## ordered Mn2Ga0.5Al0.5(001) surface (P-1), terminated by Mn2Al over Mn2Ga
r²SCAN results
WF: 4.38 eV

## Ta2CrB2(310) surface (P4/mbm), non-spin-polarized
r²SCAN results
WF: 4.45 eV

## Ca2CuO3(100) surface (Immm), t_film = 6.5 Å
r²SCAN results
WF: 2.85 eV

## CaIrGaAl(11-20) surface (R3m), t_film = 12.8 Å
r²SCAN+SOC results
WF: 4.09 eV

## Ti4SnC3(10-12) surface (P6_3/mmc)
GGA-PBEsol results
WF: 3.61 eV

## ScMg2Ag (F-43m), (111) surface, ending in Sc over Ag
r²SCAN results
WF: 2.88 eV

## SrAu2ZnSn(101) surface (I-4m2), terminated by Sr over Sn
r²SCAN results
WF: 2.65 eV

## YFe4Al8 (I4/mmm), (101) surface, ending in Al over Al and Fe2Al2
r²SCAN results
WF: 4.23 eV

## WMoCr (P3m1), (11-20) surface, 4.3 Å film
GGA-PBEsol results
WF: 4.65 eV

## ScSnTe(001) surface (P4/nmm), t_film = 8.8 Å
MGGAC results
WF: 5.67 eV

## FePt8, (100)-cut slab, ~8 Å slab cut parallel to {110} of the cubic parent structure, with Cu occupying the outermost Pt sites
r²SCAN results
WF: 4.66 eV

## NbRh2(131) surface (Cmmm), terminated by Nb over 4 Rh
r²SCAN results
WF: 4.84 eV

## La2CoC(001) surface (Immm), terminated by La over CoC
r²SCAN+rVV10 results
WF: 3.10 eV

## EuCuP (P63/mmc), (10-11) surface, ending in Cu over P
r²SCAN results
WF: 3.67 eV

## Nb2Zn3Al(0001) surface (R-3m), terminated by 3 Zn over Nb
r²SCAN results
WF: 4.58 eV

## Ti3Pd5(100) surface (P4/mmm), terminated by half a plane of Ti2Pd2 over TiPd3
r²SCAN results
WF: 3.86 eV

## CaPtH4, (001)-cut slab, film thickness ~10 Å, plane indexed on the ordered lattice, Cl replacing the outermost H atoms
HSE12 results
remark: doubtful: this k-mesh is coarse for a metal
WF: 4.39 eV

## Y4Ni3Cu(010) surface (Pmm2), terminated by Y2Ni2 over Y2NiCu
r²SCAN results
WF: 3.25 eV

## cubic SrMoO3(210) surface, terminated by SrO over MoO2
r²SCAN results
WF: 2.66 eV

## Sc2Ir6B(111) surface (Fm-3m)
r²SCAN results
WF: 5.15 eV

## C14 TiMn2(0001) surface
r²SCAN results
WF: 3.36 eV

## Sc2CoAl8(100) surface (P4/mmm), terminated by 5 Al over Sc2CoAl3
r²SCAN results
WF: 4.51 eV

## Mn3RhSe6(01-12) surface (R3), terminated by 2 Se over MnRh
r²SCAN results
WF: 5.17 eV

## MgRhCuAu (Pmmm), (001) surface, ending in MgRh over CuAu
r²SCAN results
WF: 4.46 eV